First-principles data

r2SCAN + SOC predicts that conduction electrons in Sr2CaP2 (Cmc21) has a S (300 K, doping 1e+18 cm⁻³) of -409 uV/K, a S (300 K, doping 1e+19 cm⁻³) of -218 uV/K, a S (300 K, doping 1e+20 cm⁻³) of -74 uV/K and a S (300 K, doping 1e+21 cm⁻³) of -46 uV/K.

HSE06 + SOC gives hole-type charge carriers in Na2Pt(OH)6 (P-3) (remark: The holes are so heavy that they may hop rather than move in bands, which the calculation assumes) a S (300 K, doping 1e+18 cm⁻³) of 795 uV/K, a S (300 K, doping 1e+19 cm⁻³) of 597 uV/K, a S (300 K, doping 1e+20 cm⁻³) of 399 uV/K and a S (300 K, doping 1e+21 cm⁻³) of 203 uV/K.

r2SCAN + SOC predicts that conduction electrons in PdGeSeS2 (C2/m) has a S (300 K, doping 1e+18 cm⁻³) of -479 uV/K, a S (300 K, doping 1e+19 cm⁻³) of -285 uV/K, a S (300 K, doping 1e+20 cm⁻³) of -123 uV/K and a S (300 K, doping 1e+21 cm⁻³) of -49 uV/K.

r2SCAN + SOC predicts that conduction electrons in HfFeIrAl (F-43m) (remark: The undoped crystal's own electrons and holes change the coefficient by 10 μV/K or more up to 10¹⁹ per cm³ at 600 K and up to 10²⁰ at 900 K, and the second set's often at heavier doping and lower temperature too. Those values, of which some even have their sign reversed, hang on the gap, and on giving electrons and holes the same relaxation time. HSE06 gives these bands a gap of 1.40 eV) has a S (300 K, doping 1e+18 cm⁻³) of -674 uV/K, a S (300 K, doping 1e+19 cm⁻³) of -477 uV/K, a S (300 K, doping 1e+20 cm⁻³) of -281 uV/K and a S (300 K, doping 1e+21 cm⁻³) of -103 uV/K.

HSE06 + SOC predicts that conduction electrons in Ca4Bi2O9 (P-3c1) has a S (300 K, doping 1e+18 cm⁻³) of -406 uV/K, a S (300 K, doping 1e+19 cm⁻³) of -217 uV/K, a S (300 K, doping 1e+20 cm⁻³) of -74 uV/K and a S (300 K, doping 1e+21 cm⁻³) of -12 uV/K.

HSE06 + SOC predicts that hole-type charge carriers in Li2SnTeO6 (Pnn2) has a S (300 K, doping 1e+18 cm⁻³) of 651 uV/K, a S (300 K, doping 1e+19 cm⁻³) of 453 uV/K, a S (300 K, doping 1e+20 cm⁻³) of 259 uV/K and a S (300 K, doping 1e+21 cm⁻³) of 96 uV/K.

HSE06 + SOC gives hole-type charge carriers in ordered Sr0.25Ca0.75Te (Cmmm) a S (300 K, doping 1e+18 cm⁻³) of 446 uV/K, a S (300 K, doping 1e+19 cm⁻³) of 253 uV/K, a S (300 K, doping 1e+20 cm⁻³) of 93 uV/K and a S (300 K, doping 1e+21 cm⁻³) of 25 uV/K.

r2SCAN + SOC gives conduction electrons in CdCl2-type CdBr2 a S (300 K, doping 1e+18 cm⁻³) of -336 uV/K, a S (300 K, doping 1e+19 cm⁻³) of -154 uV/K and a S (300 K, doping 1e+20 cm⁻³) of -42 uV/K.

r2SCAN + SOC gives hole-type charge carriers in Mg2CdSe3 (Cc) a S (300 K, doping 1e+18 cm⁻³) of 578 uV/K, a S (300 K, doping 1e+19 cm⁻³) of 381 uV/K, a S (300 K, doping 1e+20 cm⁻³) of 196 uV/K and a S (300 K, doping 1e+21 cm⁻³) of 67 uV/K.

HSE06 + SOC gives hole-type charge carriers in ordered BeSiAs0.5P1.5 (C2) a S (300 K, doping 1e+18 cm⁻³) of 500 uV/K, a S (300 K, doping 1e+19 cm⁻³) of 309 uV/K, a S (300 K, doping 1e+20 cm⁻³) of 147 uV/K and a S (300 K, doping 1e+21 cm⁻³) of 46 uV/K.

r2SCAN + SOC gives conduction electrons in CaBi2F12 (P-1) a S (300 K, doping 1e+18 cm⁻³) of -513 uV/K, a S (300 K, doping 1e+19 cm⁻³) of -317 uV/K, a S (300 K, doping 1e+20 cm⁻³) of -139 uV/K and a S (300 K, doping 1e+21 cm⁻³) of -29 uV/K.

HSE06 predicts that electrons in half-Heusler ErAuSn (F-43m) has a S (300 K, doping 1e+18 cm⁻³) of -245 uV/K, a S (300 K, doping 1e+19 cm⁻³) of -313 uV/K, a S (300 K, doping 1e+20 cm⁻³) of -135 uV/K and a S (300 K, doping 1e+21 cm⁻³) of -30 uV/K.

HSE06 + SOC gives hole-type charge carriers in CsGaS2-mC16 a S (300 K, doping 1e+18 cm⁻³) of 683 uV/K, a S (300 K, doping 1e+19 cm⁻³) of 485 uV/K, a S (300 K, doping 1e+20 cm⁻³) of 289 uV/K and a S (300 K, doping 1e+21 cm⁻³) of 117 uV/K.

r2SCAN + SOC gives hole-type charge carriers in LaAuSn (P63mc) (remark: The undoped crystal's own electrons and holes change the coefficient by 10 μV/K or more up to 10²⁰ per cm³ at 300 K, up to 10²⁰ at 600 K and up to 10²⁰ at 900 K, and the second set's often at heavier doping and lower temperature too. Those values, of which some even have their sign reversed, hang on the overlap, and on giving electrons and holes the same relaxation time. r2SCAN can close a real gap) a S (300 K, doping 1e+18 cm⁻³) of -22 uV/K, a S (300 K, doping 1e+19 cm⁻³) of -20 uV/K, a S (300 K, doping 1e+20 cm⁻³) of 9 uV/K and a S (300 K, doping 1e+21 cm⁻³) of 24 uV/K.

r2SCAN + SOC gives conduction electrons in GeS2 (I-42d) a S (300 K, doping 1e+18 cm⁻³) of -586 uV/K, a S (300 K, doping 1e+19 cm⁻³) of -388 uV/K, a S (300 K, doping 1e+20 cm⁻³) of -196 uV/K and a S (300 K, doping 1e+21 cm⁻³) of -60 uV/K.

r2SCAN + SOC gives holes in Y2(CN2)3 (C2/m) a S (300 K, doping 1e+18 cm⁻³) of 631 uV/K, a S (300 K, doping 1e+19 cm⁻³) of 433 uV/K, a S (300 K, doping 1e+20 cm⁻³) of 238 uV/K and a S (300 K, doping 1e+21 cm⁻³) of 74 uV/K.

r2SCAN + SOC gives conduction electrons in Li3LaBi2 (P-3m1) (remark: The undoped crystal's own electrons and holes change the coefficient by 10 μV/K or more up to 10¹⁹ per cm³ at 300 K, up to 10²⁰ at 600 K and up to 10²⁰ at 900 K, and the second set's often at heavier doping and lower temperature too. Those values hang on the overlap, and on giving electrons and holes the same relaxation time. r2SCAN can close a real gap. HSE06 gives these bands no gap) a S (300 K, doping 1e+18 cm⁻³) of -37 uV/K, a S (300 K, doping 1e+19 cm⁻³) of -85 uV/K, a S (300 K, doping 1e+20 cm⁻³) of -108 uV/K and a S (300 K, doping 1e+21 cm⁻³) of -47 uV/K.

r2SCAN + SOC gives conduction electrons in Ba2InGaS5 (Cmc21) a S (300 K, doping 1e+18 cm⁻³) of -516 uV/K, a S (300 K, doping 1e+19 cm⁻³) of -319 uV/K, a S (300 K, doping 1e+20 cm⁻³) of -132 uV/K and a S (300 K, doping 1e+21 cm⁻³) of -24 uV/K.

r2SCAN + SOC predicts that electrons in SrTeO3 (P21/c) has a S (300 K, doping 1e+18 cm⁻³) of -570 uV/K, a S (300 K, doping 1e+19 cm⁻³) of -372 uV/K, a S (300 K, doping 1e+20 cm⁻³) of -180 uV/K and a S (300 K, doping 1e+21 cm⁻³) of -42 uV/K.

r2SCAN + SOC predicts that conduction electrons in PtSO4 (P42/m) (remark: The electrons are so heavy that they may hop rather than move in bands, which the calculation assumes) has a S (300 K, doping 1e+18 cm⁻³) of -753 uV/K, a S (300 K, doping 1e+19 cm⁻³) of -555 uV/K, a S (300 K, doping 1e+20 cm⁻³) of -358 uV/K and a S (300 K, doping 1e+21 cm⁻³) of -169 uV/K.

HSE06 + SOC gives conduction electrons in ordered CuGa0.5Al0.5O2 (P-3m1) a S (300 K, doping 1e+18 cm⁻³) of -419 uV/K, a S (300 K, doping 1e+19 cm⁻³) of -227 uV/K and a S (300 K, doping 1e+20 cm⁻³) of -76 uV/K.

HSE06 + SOC predicts that hole-type charge carriers in chalcopyrite CuAlSe2 has a S (300 K, doping 1e+18 cm⁻³) of 480 uV/K, a S (300 K, doping 1e+19 cm⁻³) of 293 uV/K, a S (300 K, doping 1e+20 cm⁻³) of 153 uV/K and a S (300 K, doping 1e+21 cm⁻³) of 68 uV/K.

r2SCAN + SOC gives hole-type charge carriers in BaGa2Se4 (Cccm) a S (300 K, doping 1e+18 cm⁻³) of 500 uV/K, a S (300 K, doping 1e+19 cm⁻³) of 309 uV/K, a S (300 K, doping 1e+20 cm⁻³) of 159 uV/K and a S (300 K, doping 1e+21 cm⁻³) of 62 uV/K.

r2SCAN + SOC predicts that hole-type charge carriers in BaHf(PO4)2 (C2/m) has a S (300 K, doping 1e+18 cm⁻³) of 727 uV/K, a S (300 K, doping 1e+19 cm⁻³) of 529 uV/K, a S (300 K, doping 1e+20 cm⁻³) of 331 uV/K and a S (300 K, doping 1e+21 cm⁻³) of 138 uV/K.

r2SCAN + SOC gives holes in La6MgGe2S14 (P3) a S (300 K, doping 1e+18 cm⁻³) of 481 uV/K, a S (300 K, doping 1e+19 cm⁻³) of 287 uV/K, a S (300 K, doping 1e+20 cm⁻³) of 127 uV/K and a S (300 K, doping 1e+21 cm⁻³) of 41 uV/K.

r2SCAN + SOC predicts that conduction electrons in Cs2NaGaF6 (R-3m) has a S (300 K, doping 1e+18 cm⁻³) of -404 uV/K, a S (300 K, doping 1e+19 cm⁻³) of -213 uV/K and a S (300 K, doping 1e+20 cm⁻³) of -68 uV/K.

HSE06 + SOC predicts that holes in Cd2TeS (R3m) has a S (300 K, doping 1e+18 cm⁻³) of 403 uV/K, a S (300 K, doping 1e+19 cm⁻³) of 216 uV/K, a S (300 K, doping 1e+20 cm⁻³) of 80 uV/K and a S (300 K, doping 1e+21 cm⁻³) of 18 uV/K.

HSE06 + SOC gives hole-type charge carriers in CrGa4 (Im-3m) a S (300 K, doping 1e+18 cm⁻³) of 22 uV/K, a S (300 K, doping 1e+19 cm⁻³) of 22 uV/K, a S (300 K, doping 1e+20 cm⁻³) of 26 uV/K and a S (300 K, doping 1e+21 cm⁻³) of 33 uV/K.

HSE06 + SOC gives conduction electrons in cubic Rb2S a S (300 K, doping 1e+18 cm⁻³) of -360 uV/K, a S (300 K, doping 1e+19 cm⁻³) of -174 uV/K and a S (300 K, doping 1e+20 cm⁻³) of -50 uV/K.

HSE06 + SOC gives hole-type charge carriers in tetragonal CsPbBr3 a S (300 K, doping 1e+18 cm⁻³) of 287 uV/K, a S (300 K, doping 1e+19 cm⁻³) of 118 uV/K and a S (300 K, doping 1e+20 cm⁻³) of 35 uV/K.

r2SCAN + SOC predicts that electrons in Ruddlesden-Popper Sr2ZrO4 (I4/mmm) has a S (300 K, doping 1e+18 cm⁻³) of -521 uV/K, a S (300 K, doping 1e+19 cm⁻³) of -324 uV/K, a S (300 K, doping 1e+20 cm⁻³) of -134 uV/K and a S (300 K, doping 1e+21 cm⁻³) of -18 uV/K.

HSE06 + SOC predicts that hole-type charge carriers in Hf2Pt2AlSb (I-42d) has a S (300 K, doping 1e+18 cm⁻³) of 569 uV/K, a S (300 K, doping 1e+19 cm⁻³) of 372 uV/K, a S (300 K, doping 1e+20 cm⁻³) of 184 uV/K and a S (300 K, doping 1e+21 cm⁻³) of 51 uV/K.